DFT results

When Te2O5 in P21 is calculated with HSE06, with r2SCAN's spin-orbit correction, the theoretical band gap in the photodiode is 3.16 eV. When monoclinic Na2ZnSi3O8 in P21 (wavelength: 193, thickness: 2000, diameter: 80, bias: 5, gap: HSE06, bands: semilocal, hole mobility: 0.27) is calculated with HSE06, without spin-orbit coupling (remark: with an input set by hand), the theoretical band gap in the photodiode is 5.86 eV. We ran HSE06, with r2SCAN's spin-orbit correction on tetragonal Sr2SnO4 in P42/ncm and found that its theoretical band gap in the photodiode is 4.57 eV.